formula	theory	remark	result
P2/c ZnWO4(110) on I-42d CuBSe2(110)	r²SCAN+rVV10	-	separation work 0.897 J/m²; shortest interfacial contact distance 1.37 Å; potential step due to the interface dipole 0.533 eV
Pm-3m CuAu3(110) on Pnma Bi2S3(100)	r²SCAN+rVV10	this method failed a lab check: work of separation	separation work 0.90 J/m²
P4/nmm LaCuOSe(101) on C2/c Y2SiO5(11-1)	r²SCAN+rVV10	-	separation work 1.31 J/m²; shortest interfacial contact distance 2.13 Å; potential step due to the interface dipole -0.218 eV
CaGeN2(110) [I-42d] on top of CaO2(001) [I4/mmm]	r²SCAN+rVV10	-	separation work 0.62 J/m²; shortest interfacial contact distance 2.40 Å; potential step due to the interface dipole 0.22 eV
F-43m AlSb(111)B on P63/mmc WS2(0001)	r²SCAN+rVV10	-	separation work 0.45 J/m²; shortest interfacial contact distance 2.40 Å; potential step due to the interface dipole 0.21 eV
BaTiO3(11-20) [R3m] on top of ZrGeTe4(010) [Cmc21]	r²SCAN+rVV10	-	separation work 0.42 J/m²; shortest interfacial contact distance 2.51 Å; potential step due to the interface dipole -0.26 eV
Ag(111) [Fm-3m] on top of CaMg2As2(0001) [P-3m1]	r²SCAN+rVV10	this method failed a lab check: work of separation	separation work 1.10 J/m²
PdSi(101) [Pnma] on top of Ga2O3(0001) [R-3c]	r²SCAN+rVV10	this method failed a lab check: work of separation	separation work 1.15 J/m²
CaCl2(010) [Pnnm] on top of MoS2(0001) [P63/mmc], lattice match 2	r²SCAN+rVV10	-	separation work 0.155 J/m²; shortest interfacial contact distance 3.29 Å; potential step due to the interface dipole 0.177 eV
Fm-3m ZrN(100) on P-6m2 TaN(10-10)	r²SCAN+rVV10	-	separation work 2.13 J/m²; shortest interfacial contact distance 2.29 Å; work function of ZrN minus that of TaN -3.26 eV
Cd(0001) deposited on Li2SiO3(100)	r²SCAN+rVV10	this method failed a lab check: a work of adhesion's change between two substrates	ideal work of separation (W_sep) 0.37 J/m²; work of adhesion Wad (at most 2γ_metal) 0.37 J/m²; equilibrium contact angle 101 degrees
PrNbO4(22-1) [C2/c] on top of CaF2(111) [Fm-3m]	r²SCAN+rVV10	-	separation work 1.32 J/m²; shortest interfacial contact distance 2.07 Å; potential step due to the interface dipole 1.03 eV
AcH2(110) [Fm-3m] on top of Ni3Se2(01-12) [R32]	r²SCAN+rVV10	-	separation work 2.53 J/m²; shortest interfacial contact distance 1.56 Å; work function of AcH2 minus that of Ni3Se2 -3.12 eV
RbDyO2(0001) [R-3m] on top of Ca3AsN(110) [Pnma]	r²SCAN+rVV10	-	separation work 0.14 J/m²; shortest interfacial contact distance 4.00 Å; potential step due to the interface dipole -0.52 eV
CoSi2(111) [Fm-3m] on top of Ag2GeS3(010) [Cmc21]	r²SCAN+rVV10	this method failed a lab check: work of separation	separation work 1.42 J/m²
CaSnO3(0001) [R-3] on top of TiO2(101) [P42/mnm]	r²SCAN+rVV10	-	separation work 0.683 J/m²; shortest interfacial contact distance 2.46 Å; potential step due to the interface dipole -1.05 eV